Calculated properties

HSEsol gives the lutetium tantalum oxide LuTa3O9 (P2_1/m) a net moment per formula unit of 0.00 μB.